Formula	Space group	Functional	Result
PdPtSn$_{2}$	#31	MACE-MPA-0 (machine-learned potential)	conventional cell volume 160.9 Å³; number of formula units Z 2
hexagonal CeInPd2	P63/mmc, hexagonal	r2SCAN	conventional cell volume (Z = 2) 172.0 Å³
perovskite RbYbF$_{3}$	-	r2SCAN	conventional cell volume (Z = 1) 93.70 Å³; volume per atom 18.74 Å³
Ru$_{2}$Co$_{2}$PtSi$_{10}$	#160	r2SCAN	conventional cell volume (hexagonal axes, 45 atoms) 633.3 Å³
ScCuSb	R3m	r2SCAN	conventional cell volume (hexagonal axes) 910.8 Å³; number of atoms in the cell 45; volume per atom 20.24 Å³
Sc$_{2}$YAlO$_{6}$	#146	LDA	conventional cell volume (hexagonal axes) 325.7 Å³; number of atoms in the cell 30
Cr2RuS5	C2/c	r2SCAN+rVV10	conventional cell volume 514.6 Å³; number of atoms in the cell 32
CoNiSi$_{4}$	#166	CHGNet 0.3.0 (machine-learned potential)	conventional cell volume (hexagonal axes, Z = 6) 468.1 Å³
CuAl3	P4/mmm	MACE-MPA-0 (machine-learned potential)	conventional cell volume 60.24 Å³; number of atoms in the cell 4
A15 V$_{3}$Ir	#223	MACE-MPA-0 (machine-learned potential)	conventional cell volume 107.4 Å³; number of formula units Z 2
Cd$_{3}$Hg$_{2}$ZnS$_{6}$	#156	PBEsol	conventional cell volume (12 atoms) 287.8 Å³
ScYN$_{2}$	#160	PBE	conventional cell volume (hexagonal axes, 12 atoms) 196.7 Å³
Mn$_{3}$Ir	#194	r2SCAN	conventional cell volume (Z = 2) 113.0 Å³
Sr$_{2}$IrSnN$_{2}$	#47	SCAN+rVV10	conventional cell volume (Z = 1) 116.3 Å³
Ti$_{6}$InSn	#187	HISS	conventional cell volume (8 atoms) 140.4 Å³; volume per atom 17.55 Å³
CsO	Immm	LDA	conventional cell volume 191.0 Å³; number of atoms in the cell 8
CsRhSe$_{2}$	#164	vdW-DF2	conventional cell volume 115.2 Å³; number of formula units Z 1; volume per atom 28.79 Å³
CdZn$_{2}$	#227	r2SCAN	conventional cell volume 397.7 Å³; number of formula units Z 8
Sc$_{2}$Ta$_{2}$N	#129	r2SCAN	conventional cell volume 169.3 Å³; number of formula units Z 2; volume per atom 16.93 Å³
Ti$_{2}$S	#194	HSE06	conventional cell volume 94.24 Å³; number of atoms in the cell 6; volume per atom 15.71 Å³
PbCrO$_{4}$	#88	HSE06	conventional cell volume 340.0 Å³; number of formula units Z 4
Ca$_{3}$Cu$_{2}$O$_{4}$Cl$_{2}$	#139	MACE-MPA-0 (machine-learned potential)	conventional cell volume 329.3 Å³; number of formula units Z 2; volume per atom 14.97 Å³
Pb2GeSi5	Cm	PBEsol	conventional cell volume 389.3 Å³; number of formula units Z 2
FeCo$_{3}$Ni$_{3}$	#176	r2SCAN	conventional cell volume 150.1 Å³; number of formula units Z 2
Ba$_{3}$PdAs$_{4}$	#71	r2SCAN	conventional cell volume (16 atoms) 490.2 Å³
Ti$_{2}$NiAs	#11	PBEsol	conventional cell volume (Z = 2) 116.1 Å³; volume per atom 14.51 Å³
RbBaVS$_{4}$	#11	r2SCAN+rVV10	conventional cell volume 394.2 Å³; number of formula units Z 2
In4Al3P6Sb	R3m	SOGGA	conventional cell volume (hexagonal axes, Z = 3) 1014 Å³
Ga5P2AsSb2	Imm2	r2SCAN	conventional cell volume (20 atoms) 479.6 Å³; volume per atom 23.98 Å³
NaRhTe$_{2}$	#166	PET-OMat-S (machine-learned potential)	conventional cell volume (hexagonal axes, 12 atoms) 311.7 Å³
MoAs$_{2}$	#12	r2SCAN	conventional cell volume 203.7 Å³; number of atoms in the cell 12
Y$_{2}$Cu$_{3}$Ga$_{5}$	#99	PBEsol	conventional cell volume (10 atoms) 168.9 Å³; volume per atom 16.89 Å³